| Formula | Space group | Theory | Remark | Result |
|---|---|---|---|---|
| FeSb | #194 | r²SCAN | other calculations of this phase find no net moment | total magnetic moment 2.31 μB per formula unit |
| HfRu₂Se₆ | #12 | r²SCAN+rVV10 | - | net moment 0.00 μB/formula unit |